Fm-3m Pt(110) on Fd-3m Si(110), fit 4 was studied in r2SCAN+rVV10 (remark: this method failed a lab check: work of separation), where its ideal work of separation (W_sep) equals 4.42 J m⁻².